BaH2TeO2F4 in Pmn2_1 was studied in r²SCAN, where its shear elastic modulus equals 16 GPa and its modulus of elasticity in tension equals 43 GPa. Within PET-OMat-S (machine-learned potential), the barium silver arsenide BaAg2As2 in I4/mmm (lattice parameters set to BaPd2As2 values) (remark: without LO-TO splitting) is found to have an ω_max(Γ) of 245 cm^-1. LiBeF3 (lithium trifluoroberyllate) in Pbca was studied in r2SCAN0, where its calculated minimum direct band gap equals 12.16 eV, its density equals 2.65 g/cm³ and its energy relative to the most stable decomposition products equals -1 meV/atom. Na2NbWO5N in Pc was studied in r²SCAN (remark: without LO-TO splitting), where its ω_max(Γ) equals 1080 cm^-1. SnPtS3Se in Pm was studied in LDA, where its electron effective mass m* equals 0.67 mₑ. Within r²SCAN, LuZr2N2 in Immm is found to have a volume of 15.3 Å^3/atom. alpha-germanium monosulfide was studied in rev-vdW-DF2, where its enthalpy of formation equals -0.33 eV per atom. In the lab, it shows a formation enthalpy of -69 kJ/mol (orthorhombic). Within r²SCAN, the scandium platinum carbide Sc2PtC in P6_3/mmc is found to have a volume of 15.9 Å^3/atom. Within PBEsol, K2Se in Fm-3m (on the lattice of K2Te) is found to have a calculated band-gap energy of 1.73 eV. Within r²SCAN, the rubidium copper chromium fluoride RbCuCrF6 in C2 is found to have a current spin polarization along the optimal direction of 0.0 %, a largest altermagnetic splitting between spin-up and spin-down bands of 0.00 eV and a mean altermagnetic band splitting of 0.000 eV. lead molybdenum sulfide Chevrel phase was studied in r²SCAN, where its charge-current spin polarization P_j (majority spin positive) equals -20 %, its lowest intraband plasma frequency over all polarization directions equals 1.11 eV, its free-carrier plasma frequency along the direction where it is highest equals 1.39 eV, its ρλ figure of merit equals 53.3 10⁻¹⁶ Ω m², its best-axis ρλ product equals 43.8 10⁻¹⁶ Ω m² and its product of bulk resistivity and mean free path along the least favourable axis equals 59.7 10⁻¹⁶ Ω m². the calcium cobalt germanide Ca3Co4Ge4 in I-43m was studied in r²SCAN, where its volume equals 17.5 Å^3/atom.